DFT results

Crystal & Space group & System & Theory & Remark & Result \\
\hline
zirconium bismuth antimonide (Zr2BiSb) & #194 & - & r²SCAN+rVV10 & - & Re(ε) at 633 nm 2.7; imaginary relative permittivity (2nk) at 633 nm 15 \\
copper vanadium oxide (CuV2O6) & #2 & - & r²SCANh & - & theoretical lowest direct bandgap 3.08 eV; density 3.93 g/cm3; energy relative to competing phases -4 meV/atom \\
barium lanthanum tin sulfide (Ba2LaSnS5) & #36 & - & r²SCAN+rVV10 & - & barium 5p occupation number per atom 6.0; occupied Ba 5p band centre relative to E_F -13.76 eV; lanthanum 5d occupation number per atom 1.8; lanthanum 4f occupation number per atom 0.2; occupied La 4f band centre relative to E_F -2.73 eV; tin 5s occupation number per atom 1.5 \\
yttrium ruthenium iridium silicide (Y2RuIr3Si4) & #115 & - & DFT (r2SCAN) & - & principal EFG component V_zz at the Y site 2.07 ×10²¹ V/m²; asymmetry parameter of the electric field gradient at Y 0.08; principal EFG component V_zz at the Ru site 9.27 ×10²¹ V/m²; asymmetry parameter of the electric field gradient at Ru 0.00; magnitude of the Ru quadrupole coupling constant 103 MHz; highest nuclear quadrupole resonance frequency of ruthenium 30.9 MHz \\
Zn4RhCu & I4/mmm & - & MACE-MPA-0 (machine-learned potential) & - & minimum optical phonon frequency ω_min at the Γ point (imaginary modes negative) 44.75 1/cm \\
ScTe3 & Cmcm & sheet, 1 layer & rVV10 & - & near-Fermi-level density of states (DOS, window half-width ≈ 0.2 eV) 0.302 states/eV per atom \\
scandium sulfide (Sc2S3) & #12 & n-type carriers & HSE06 with spin–orbit coupling & - & Seebeck coefficient at 300 K and a carrier concentration of 1e+18 cm⁻³ -493 μV/K; Seebeck coefficient at 300 K and a carrier concentration of 1e+19 cm⁻³ -302 μV/K; Seebeck coefficient at 300 K and a carrier concentration of 1e+20 cm⁻³ -139 μV/K; Seebeck coefficient at 300 K and a carrier concentration of 1e+21 cm⁻³ -33 μV/K \\
Al2CuSbO6 & #58 & - & r²SCAN+rVV10 & - & ΔE_f -2.18 eV atom⁻¹ \\
francium uranium iodide (FrUI6) & #5 & - & r²SCAN+U & - & ΔE_f -1.10 eV atom⁻¹ \\
tetragonal ZnF2(100) on bixbyite-type Pr2O3(110) & - & - & r²SCAN+rVV10 with HSE06 band edges & 4f levels left out & valence-band offset (ZnF2 minus Pr2O3) -1.99 eV; conduction-band offset (ZnF2 minus Pr2O3) -0.88 eV \\
Os2AuBe3 & P4/mmm & - & DFT (r2SCAN) & - & ΔE_f -0.11 eV atom⁻¹ \\
hafnium zirconium nitride (HfZr2N) & #71 & - & DFT (PBEsol) & - & V/N 17.6 Å³ per atom \\
crystalline W3YN4/a-ZrO2, with 4.5 O/nm² at the interface & - & - & DFT (r2SCAN) & a learned potential made the glass & work function of the separated electrode 4.492 eV \\
β-SrCN2 & - & missing strontium atom (V_{Sr}), at the chemical potential limit most favorable to the defect & r²SCAN with HSE06 band edges & further charges may be stable & energy of defect formation with the Fermi level at the gap centre 3.97 eV \\
P & #164 & - & r²SCAN with spin–orbit coupling & The undoped crystal's own electrons and holes change the coefficient by 10 μV/K or more up to 10¹⁹ per cm³ at 600 K and up to 10²⁰ at 900 K, and the second set's often at heavier doping and lower temperature too. Those values, of which some even have their sign reversed, hang on the gap, and on giving electrons and holes the same relaxation time. r2SCAN usually makes a gap too narrow. HSE06 gives these bands a gap of 0.81 eV & thermoelectric power of the undoped crystal parallel to the a axis at 300 K -689 μV/K; thermoelectric power of the undoped crystal parallel to the a axis at 600 K -426 μV/K; thermoelectric power of the undoped crystal parallel to the a axis at 900 K -346 μV/K; intrinsic Seebeck coefficient along the c axis at 300 K 446 μV/K; intrinsic Seebeck coefficient along the c axis at 600 K 271 μV/K; intrinsic Seebeck coefficient along the c axis at 900 K 208 μV/K \\
TiPt5Si & P4/mmm & - & DFT (r2SCAN) & - & density 16.39 g/cm3; energy relative to competing phases -29 meV/atom; E_coh per atom 6.29 eV atom⁻¹; N(E_F) 0.20 per eV per atom \\
3C-Ag(111) contact to cubic pyrochlore Ca2Ta2O7(110) & - & - & r²SCAN+rVV10 with HSE06 band edges & this method failed a lab check: a barrier's change between two metals on one substrate & electron barrier height 1.64 eV; hole barrier height 2.07 eV \\
V3O2F13 & #11 & - & r²SCAN+U+rVV10 & - & V/N 13.5 Å³ per atom \\
intermetallic Sr2Ca2Mg & #139 & - & DFT (r2SCAN) & - & elastic stiffness constant C11 26.9 GPa; elastic stiffness constant C12 8.7 GPa; elastic stiffness constant C13 16.2 GPa; elastic stiffness constant C33 17.4 GPa; elastic stiffness constant C44 16.3 GPa; elastic stiffness constant C66 11.9 GPa \\
amorphous IGO (In:Ga = 68:32) & - & - & r²SCAN with HSE06's shift & a learned potential made the glass & refractive index at 633 nm 2.077 \\
intermetallic CaAu4InGa2 & #166 & - & DFT (r2SCAN) & - & ρλ along the worst axis 25.2 ×10⁻¹⁶ Ω m² \\
Hg4ZnSeTe4 & I-4m2 & +2% biaxial strain in the (001) plane, other dimensions held & Stillinger-Weber (force field) & - & energy relative to the unstrained structure 7.758 meV/atom; average of the two in-plane principal stresses (tension taken as positive) 1.907 GPa \\
NiPt2Zn4 & R-3m & - & DFT (r2SCAN) & - & DOS at E_F with SOC 0.37 per eV per atom; cohesion energy calculated with SO coupling 3.37 eV atom⁻¹ \\
lithium barium zirconium fluoride (LiBaZr2F11) & #87 & n-type carriers & r²SCAN with spin–orbit coupling & The electrons are so heavy that they may hop rather than move in bands, which the calculation assumes & (S²σ/τ)_max at T = 300 K 1.9 ×10¹⁰ W/(m K² s); (S²σ/τ)_max at T = 600 K 1.9 ×10¹⁰ W/(m K² s); (S²σ/τ)_max at T = 900 K 2.7 ×10¹⁰ W/(m K² s) \\